DFT results

CdAlInO4 (space group Imma, orthorhombic); TPSS (remark: doubtful: it includes the strain energy of another functional's geometry); energy of mixing ΔE_mix (reference states: CdIn2O4 and CdAl2O4, both in space group Fd-3m): 33.06 meV per atom